Within AFQMC on cohesion (against r2SCAN+rVV10), zinc telluride in P6422, #181 is found to have a change in cohesive energy on going from DFT to auxiliary-field QMC of -0.15 eV atom⁻¹.
T2-Al2MgC2 was studied in AFQMC on cohesion (against r2SCAN+rVV10), where its change in cohesive energy on going from DFT to auxiliary-field QMC equals -0.19 eV atom⁻¹.